r2SCAN+rVV10 gives HgCd2Se2S (Cmc21) a Pugh's ratio B/G of 4.05, a longitudinal sound velocity of 3.47 km/s, a v_t of 1.49 km/s, a mean sound velocity v_m of 1.69 km/s, a Debye temperature of 167 K and a glass limit of κ_lat of 0.39 W m-1 K-1.

r²SCAN gives V2WO8 (Cm) a Pugh's ratio B/G of 1.94, a longitudinal sound velocity of 5.79 km/s, a v_t of 3.20 km/s, a mean sound velocity v_m of 3.57 km/s, a Debye temperature of 452 K and a glass limit of κ_lat of 1.2 W m-1 K-1.

r²SCAN predicts that Ca5NbN4F2 (Amm2) has a Pugh's ratio B/G of 2.09, a longitudinal sound velocity of 5.92 km/s, a v_t of 3.20 km/s, a mean sound velocity v_m of 3.57 km/s, a Debye temperature of 421 K and a glass limit of κ_lat of 1.1 W m-1 K-1.

r²SCAN predicts that ZrTiAgAu (P4mm) (remark: metallic, and in good metals electrons carry most of the heat) has a Pugh's ratio B/G of 2.28, a longitudinal sound velocity of 4.47 km/s, a v_t of 2.35 km/s, a mean sound velocity v_m of 2.63 km/s, a Debye temperature of 296 K and a glass limit of κ_lat of 0.73 W m-1 K-1.

r2SCAN+rVV10 predicts that Bi3MnSe6 (R3) (remark: metallic, and in good metals electrons carry most of the heat) has a Pugh's ratio B/G of 4.89, a longitudinal sound velocity of 3.16 km/s, a v_t of 1.27 km/s, a mean sound velocity v_m of 1.44 km/s, a Debye temperature of 141 K and a glass limit of κ_lat of 0.34 W m-1 K-1.

r²SCAN gives PdTi5S10 (P-1) (remark: metallic, and in good metals electrons carry most of the heat) a Pugh's ratio B/G of 1.74, a longitudinal sound velocity of 5.22 km/s, a v_t of 2.98 km/s, a mean sound velocity v_m of 3.31 km/s, a Debye temperature of 371 K and a glass limit of κ_lat of 0.88 W m-1 K-1.

r²SCAN predicts that Zn3GaAlSe6 (R3) has a Pugh's ratio B/G of 1.76, a longitudinal sound velocity of 4.09 km/s, a v_t of 2.33 km/s, a mean sound velocity v_m of 2.59 km/s, a Debye temperature of 267 K and a glass limit of κ_lat of 0.59 W m-1 K-1.

r2SCAN+rVV10 gives ordered In0.5Al0.5I2 (P21/m) a Pugh's ratio B/G of 2.09, a longitudinal sound velocity of 2.03 km/s, a v_t of 1.10 km/s, a mean sound velocity v_m of 1.23 km/s, a Debye temperature of 106 K and a glass limit of κ_lat of 0.20 W m-1 K-1.

r²SCAN predicts that FePt12Zn3 (P4/mmm) (remark: metallic, and in good metals electrons carry most of the heat) has a Pugh's ratio B/G of 2.96, a longitudinal sound velocity of 4.35 km/s, a v_t of 2.10 km/s, a mean sound velocity v_m of 2.36 km/s, a Debye temperature of 286 K and a glass limit of κ_lat of 0.79 W m-1 K-1.

r2SCAN+rVV10 gives ordered Ba0.25Ca0.75Se (P4/mmm) a Pugh's ratio B/G of 1.57, a longitudinal sound velocity of 4.66 km/s, a v_t of 2.73 km/s, a mean sound velocity v_m of 3.03 km/s, a Debye temperature of 294 K and a glass limit of κ_lat of 0.60 W m-1 K-1.

r²SCAN gives LuWO4Cl (P-1) a Pugh's ratio B/G of 2.61, a longitudinal sound velocity of 4.15 km/s, a v_t of 2.09 km/s, a mean sound velocity v_m of 2.34 km/s, a Debye temperature of 272 K and a glass limit of κ_lat of 0.71 W m-1 K-1.

r²SCAN predicts that ZnSiAsP (I212121) has a Pugh's ratio B/G of 1.58, a longitudinal sound velocity of 6.17 km/s, a v_t of 3.62 km/s, a mean sound velocity v_m of 4.01 km/s, a Debye temperature of 439 K and a glass limit of κ_lat of 1.0 W m-1 K-1.

r²SCAN gives Ir2PdZn9 (P4/mmm) (remark: metallic, and in good metals electrons carry most of the heat) a Pugh's ratio B/G of 2.89, a longitudinal sound velocity of 4.52 km/s, a v_t of 2.20 km/s, a mean sound velocity v_m of 2.47 km/s, a Debye temperature of 308 K and a glass limit of κ_lat of 0.87 W m-1 K-1.

r2SCAN+U gives Ti2V(PO4)3 (R-3c) a Pugh's ratio B/G of 2.16, a longitudinal sound velocity of 8.50 km/s, a v_t of 4.55 km/s, a mean sound velocity v_m of 5.08 km/s, a Debye temperature of 656 K and a glass limit of κ_lat of 1.8 W m-1 K-1.

r²SCAN predicts that Hf3C2Sb (P63/mmc) (remark: metallic, and in good metals electrons carry most of the heat) has a Pugh's ratio B/G of 1.87, a longitudinal sound velocity of 4.98 km/s, a v_t of 2.78 km/s, a mean sound velocity v_m of 3.10 km/s, a Debye temperature of 368 K and a glass limit of κ_lat of 0.94 W m-1 K-1.

r2SCAN+rVV10 predicts that ordered LaSe0.8S0.2 (I4/mmm) (remark: metallic, and in good metals electrons carry most of the heat) has a Pugh's ratio B/G of 2.19, a longitudinal sound velocity of 4.46 km/s, a v_t of 2.38 km/s, a mean sound velocity v_m of 2.66 km/s, a Debye temperature of 262 K and a glass limit of κ_lat of 0.56 W m-1 K-1.

r2SCAN+rVV10 gives Zr2SiAsTe2 (P-4m2) (remark: metallic, and in good metals electrons carry most of the heat) a Pugh's ratio B/G of 1.37, a longitudinal sound velocity of 3.91 km/s, a v_t of 2.38 km/s, a mean sound velocity v_m of 2.63 km/s, a Debye temperature of 274 K and a glass limit of κ_lat of 0.59 W m-1 K-1.

r²SCAN gives Li4OsH6 (R-3c) a Pugh's ratio B/G of 0.79, a longitudinal sound velocity of 3.63 km/s, a v_t of 2.49 km/s, a mean sound velocity v_m of 2.71 km/s, a Debye temperature of 390 K and a glass limit of κ_lat of 1.1 W m-1 K-1.

r²SCAN predicts that Mn2PdAu3 (Cmmm) (remark: metallic, and in good metals electrons carry most of the heat) has a Pugh's ratio B/G of 3.52, a longitudinal sound velocity of 3.70 km/s, a v_t of 1.68 km/s, a mean sound velocity v_m of 1.89 km/s, a Debye temperature of 222 K and a glass limit of κ_lat of 0.61 W m-1 K-1.

r²SCAN predicts that CuF3 (P6322) has a Pugh's ratio B/G of 1.70, a longitudinal sound velocity of 5.95 km/s, a v_t of 3.42 km/s, a mean sound velocity v_m of 3.80 km/s, a Debye temperature of 517 K and a glass limit of κ_lat of 1.5 W m-1 K-1.

r²SCAN predicts that La5Co2Ga (I4/mcm) (remark: metallic, and in good metals electrons carry most of the heat) has a Pugh's ratio B/G of 3.88, a longitudinal sound velocity of 2.86 km/s, a v_t of 1.25 km/s, a mean sound velocity v_m of 1.41 km/s, a Debye temperature of 141 K and a glass limit of κ_lat of 0.33 W m-1 K-1.

r²SCAN predicts that Zr4NbFe5 (P4/mmm) (remark: metallic, and in good metals electrons carry most of the heat) has a Pugh's ratio B/G of 2.56, a longitudinal sound velocity of 5.27 km/s, a v_t of 2.67 km/s, a mean sound velocity v_m of 2.99 km/s, a Debye temperature of 355 K and a glass limit of κ_lat of 0.94 W m-1 K-1.

r2SCAN+rVV10 predicts that C6H5BKN3 (P-1) has a Pugh's ratio B/G of 2.27, a longitudinal sound velocity of 3.48 km/s, a v_t of 1.83 km/s, a mean sound velocity v_m of 2.05 km/s, a Debye temperature of 259 K and a glass limit of κ_lat of 0.71 W m-1 K-1.

r2SCAN+U gives Mg2FePtO6 (R3) a Pugh's ratio B/G of 2.16, a longitudinal sound velocity of 6.58 km/s, a v_t of 3.52 km/s, a mean sound velocity v_m of 3.93 km/s, a Debye temperature of 535 K and a glass limit of κ_lat of 1.6 W m-1 K-1.

r2SCAN+rVV10 gives Ga2Se3 (I41md) a Pugh's ratio B/G of 1.64, a longitudinal sound velocity of 3.40 km/s, a v_t of 1.97 km/s, a mean sound velocity v_m of 2.19 km/s, a Debye temperature of 216 K and a glass limit of κ_lat of 0.45 W m-1 K-1.

r2SCAN+U gives MnSn2O6 (P42/mnm) a Pugh's ratio B/G of 2.02, a longitudinal sound velocity of 7.47 km/s, a v_t of 4.08 km/s, a mean sound velocity v_m of 4.55 km/s, a Debye temperature of 606 K and a glass limit of κ_lat of 1.7 W m-1 K-1.

r²SCAN gives TiCoZn (P4mm) (remark: metallic, and in good metals electrons carry most of the heat) a Pugh's ratio B/G of 1.82, a longitudinal sound velocity of 5.70 km/s, a v_t of 3.21 km/s, a mean sound velocity v_m of 3.57 km/s, a Debye temperature of 446 K and a glass limit of κ_lat of 1.2 W m-1 K-1.

r²SCAN predicts that La2Ti2O5Se2 (C2/m) has a Pugh's ratio B/G of 2.08, a longitudinal sound velocity of 4.90 km/s, a v_t of 2.65 km/s, a mean sound velocity v_m of 2.96 km/s, a Debye temperature of 341 K and a glass limit of κ_lat of 0.85 W m-1 K-1.

r2SCAN+U predicts that Y2FeRuO7 (Imma) has a Pugh's ratio B/G of 1.96, a longitudinal sound velocity of 7.49 km/s, a v_t of 4.13 km/s, a mean sound velocity v_m of 4.60 km/s, a Debye temperature of 601 K and a glass limit of κ_lat of 1.7 W m-1 K-1.

r2SCAN+rVV10 predicts that ZrBr2 (P-1) has a Pugh's ratio B/G of 1.36, a longitudinal sound velocity of 3.27 km/s, a v_t of 1.99 km/s, a mean sound velocity v_m of 2.20 km/s, a Debye temperature of 217 K and a glass limit of κ_lat of 0.44 W m-1 K-1.

r²SCAN gives BaIn3Ga (Cmcm) (remark: metallic, and in good metals electrons carry most of the heat) a Pugh's ratio B/G of 1.80, a longitudinal sound velocity of 3.40 km/s, a v_t of 1.92 km/s, a mean sound velocity v_m of 2.14 km/s, a Debye temperature of 209 K and a glass limit of κ_lat of 0.44 W m-1 K-1.

r²SCAN gives Ca2CoPt3Si4 (P-4m2) (remark: metallic, and in good metals electrons carry most of the heat) a Pugh's ratio B/G of 2.53, a longitudinal sound velocity of 4.93 km/s, a v_t of 2.51 km/s, a mean sound velocity v_m of 2.81 km/s, a Debye temperature of 326 K and a glass limit of κ_lat of 0.84 W m-1 K-1.